We ran r2SCAN meta-GGA on ordered AgInTe0.5Se1.5 (C2, No. 5) and found that its unit-cell volume (16 atoms) is 471.7 Å³ and its volume per atom is 29.48 Å³. We ran r2SCAN meta-GGA on B2CIn2Ti4 (R-3m, No. 166) and found that its cell volume (hexagonal axes) is 373.4 Å³ and its number of atoms in the cell is 27. We ran r2SCAN meta-GGA on fcc ruthenium and found that its unit cell volume is 54.24 Å³ and its number of atoms in the cell is 4. When N2TaZr (P-6m2, No. 187) is calculated with SevenNet-0 (machine-learned potential), the cell volume is 54.10 Å³, the number of formula units Z is 1 and the volume per atom is 13.52 Å³. We ran DFT (PBE) on Li2GaPTe (P4/mmm) and found that its cell volume (Z = 1) is 102.4 Å³. We ran r2SCAN meta-GGA on Y3AsOS2 (C2/m) and found that its volume of the conventional unit cell (28 atoms) is 604.4 Å³ and its volume per atom is 21.59 Å³. We ran OFR2 on CHf2Mg (R-3m, No. 166) and found that its conventional cell volume (hexagonal axes, Z = 3) is 212.1 Å³. We ran r2SCAN+SOC on B11 AgTi and found that its cell volume is 68.47 Å³ and its number of atoms in the cell is 4.